DFT-r2SCAN gives α-sodium aluminum dioxide a cell volume (hexagonal axes, 12 atoms) of 112.7 Å³.
r2SCAN+D4 gives Hf3Te2 (I4/mmm, No. 139) a volume of the conventional unit cell of 251.8 Å³ and a number of atoms in the cell of 10.